Calculations on RuTeCl (P1) with rev-vdW-DF2 yield a cell volume of 275.6 Å³ and a number of formula units Z of 4. Calculations on GaB₅Sb₆ (Cm) with DFT (PBE) yield a unit-cell volume of 479.3 Å³ and a number of formula units Z of 2. Calculations on Ga₂Al₂PBi₃ (P3m1) with DFT-LDA yield a unit-cell volume (Z = 1) of 224.7 Å³. Calculations on Hf3PtSe8 (P1) with HSE06+D3 yield a volume of the conventional unit cell of 591.8 Å³ and a number of formula units Z of 2. Calculations on Ba₃TiSnS₇ (P6₃) with r2SCAN meta-GGA yield a cell volume (24 atoms) of 695.0 Å³. With PET-OMat-S (machine-learned potential), we obtain for Ta3Sb (Pm-3n) a unit cell volume (8 atoms) of 149.8 Å³. With r2SCAN meta-GGA, we obtain for langasite-type STGS a volume of the unit cell of 303.4 Å³ and a number of formula units Z of 1. With SevenNet-0 (machine-learned potential), we obtain for YSn₃ (Fm3̄m) a volume of the unit cell of 435.9 Å³ and a number of atoms in the cell of 16. With r2SCAN meta-GGA, we obtain for La₆Zn₂C (P2₁/c) a cell volume V (18 atoms) of 540.2 Å³. Calculations on Fe2CoNi (R3m) with PET-OMat-S (machine-learned potential) yield a cell volume V (hexagonal axes, Z = 3) of 135.4 Å³. With PET-OMAD-S (machine-learned potential), we obtain for Zr4AlN3 (P63/mmc) a volume of the unit cell of 222.8 Å³, a number of atoms in the cell of 16 and a volume per atom of 13.93 Å³. With MACE-MPA-0 (machine-learned potential), we obtain for BaIn₂O₄ (R3̄m) a volume of the unit cell (hexagonal axes, Z = 3) of 374.4 Å³ and a volume per atom of 17.83 Å³. Calculations on Cs₂LiAlCl₆ (P3̄m1) with r2SCAN+rVV10 yield a cell volume V of 261.1 Å³ and a number of formula units Z of 1. Calculations on orthorhombic CaCl2 (Pnnm) with PET-OMat-S (machine-learned potential) yield a cell volume (Z = 2) of 174.8 Å³. Calculations on rocksalt lutetium monosulfide with DFT (PBE) yield a unit cell volume of 155.4 Å³ and a number of formula units Z of 4. With rev-vdW-DF2, we obtain for Ca₂Al₂Te₅ (P3̄m1) a cell volume V (Z = 1) of 295.5 Å³. With r2SCAN+U+rVV10, we obtain for Rb₂AgCu₂Cl₆ (C2/m) a volume of the conventional unit cell (22 atoms) of 565.8 Å³ and a volume per atom of 25.72 Å³. Calculations on Mn₄FePtCo₄ (P4mm) with HSE06 hybrid DFT (remark: doubtful: the cell isn't fully relaxed) yield a cell volume of 138.2 Å³ and a number of formula units Z of 1. With DFT (PBE), we obtain for AuCu₅ (P2/m) a conventional cell volume (6 atoms) of 78.72 Å³. Calculations on Ca₂NiRh₂ (Immm) with r2SCAN meta-GGA yield a unit-cell volume of 194.1 Å³ and a number of formula units Z of 2. With DFT (PBEsol), we obtain for Sn₅GeSi₃C₃ (P31m) a volume of the unit cell of 242.9 Å³, a number of formula units Z of 1 and a volume per atom of 20.25 Å³. With SevenNet-l3i5 (machine-learned potential), we obtain for W₂CoNi (Pmmm) a unit cell volume of 52.45 Å³, a number of atoms in the cell of 4 and a volume per atom of 13.11 Å³. With BLYP, we obtain for 2H-silicon carbide (P6₃mc) a conventional cell volume of 44.00 Å³ and a number of formula units Z of 2. Calculations on niobium pentaiodide (NbI₅) (P1̄) with r2SCAN+rVV10 yield a unit-cell volume of 462.0 Å³, a number of atoms in the cell of 12 and a volume per atom of 38.50 Å³.